Calculated properties

MnZrF6 (#12) by r2SCAN+U+rVV10 → formation energy relative to the convex hull 98 meV/atom, crystal density 3.92 g/cm3; vs measured: MnZrF6 (cubic, ordered ReO3 type, Fm-3m): density = 3.177 g/cm³ (X-ray density)
NaIn(SeO3)2 (Pnma) by DFT (r2SCAN) → m_h* along a 1.5 m₀, hole eff. mass (c direction) 8.5 m₀, m_h* along b 18 m₀